Sc2GeS in #166 by MS0 => formation energy per atom -1.43 eV/atom
La3GaP4 in I-42d by the learned potential PET-MAD, at its own relaxed structure and not DFT's => MLIP-relaxed volume 24.64 Å3/atom, formation energy ΔEf with structures relaxed and evaluated by a machine-learned interatomic potential -1.376 eV/atom, MLIP energy above competing phases (MLIP-relaxed structures) 115 meV atom⁻¹
monolayer PtS2 on VSe2 by r2SCAN+rVV10 => unrelaxed work of separation W_sep 0.275 J/m^2, vertical distance between the monolayer and the surface 3.341 Å, contact work function 5.226 eV, change in vacuum level upon adsorption of the 2D material 0.047 eV
Be2Sn2PAs3 in C2 by MACE-MPA-0 (machine-learned potential) => V/N 21.9 Å3/atom
Ru2MoNb3 in #123, ε_biax = +2% in the (001) plane by DFT-r2SCAN => a-axis lattice constant 3.252 Å, c-axis length 9.359 Å, ρ 9.678 g/cm^3, average distance from each atom to its closest neighbor 2.755 Å, d_min(Mo–first shell) 2.764 Å, distance from Mo to its farthest first-shell neighbor 2.764 Å
WSeTe in #12, ε_biax = -1% in the (100) plane by vdW-DF-cx => density of states within about 0.2 eV of the Fermi energy 0.268 states/eV per atom, strain-induced change in total energy 2.933 meV atom⁻¹, average in-plane normal stress (+ tensile, − compressive) -2.005 GPa
Ca2Ni7AlP3 in I-4m2 by DFT-r2SCAN => formation energy per atom -0.75 eV/atom
Sn2ZrS2Se4 in #156 by r2SCAN+D3(BJ) => hole effective mass (harmonic mean over directions) 0.616 m0
YLa4Si2O12 in #8 by DFT-HSE06 => V/N 13.8 Å3/atom
cubic BeS(110) deposited on orthorhombic ZrO2(100) by r2SCAN+rVV10 with HSE06 band edges => VBM of BeS relative to ZrO2 1.86 eV, CBM of BeS relative to ZrO2 0.44 eV
TcSr2K3O6 in #12 by DFT-r2SCAN => electron effective mass m* along a direction tilted 17° from the reciprocal axis a* 30 m0, effective electron mass in the b direction 48 m0
InBr3 in #148, Br-site vacancy, Δμ at the growth limit of lowest defect ΔHf by r2SCAN+rVV10 with HSE06 band edges => E_form (EF at midgap) 0.40 eV
Cr2CaO4 in #62 by r2SCAN+U => n-type DOS effective mass 14 m0, NC (300 K) 1.3e+21 cm^-3, energy difference from the first conduction band to the next with the same spin 0.00 eV, mh* 11 m0, density of states effective mass of holes 12 m0, effective density of states in the valence band at 300 K 9.9e+20 cm^-3
ordered In0.6Al0.4P0.4Sb0.6 in #160, under uniaxial strain of +1.5% in the [1-100] direction by HSEsol => strain-induced change in total energy 1.699 meV atom⁻¹, uniaxial stress σ (positive in tension) 1.200 GPa
Ga2NiGd in #63 by DFT-r2SCAN => V/N 17.5 Å3/atom
pyrochlore Ti2Lu2O7 in #227 by DFT-PBEsol => min. optical phonon freq. at Γ (imag. as negative) -27.03 1/cm, ⟨ε∞⟩ 6.092, polarization-averaged long-wavelength refractive index 2.468, birefringence (ne − no) 0.000